At the r2SCAN+rVV10 level, Rb2PbHfS4 [C2/c] shows an E_hull of 0.0 meV atom⁻¹, a cohesive energy (E_coh) of 4.45 eV atom⁻¹, a theoretical density of 5.36 g/cm^3 and a formation energy E_f calculated with spin–orbit coupling (SOC) of -1.446 eV atom⁻¹.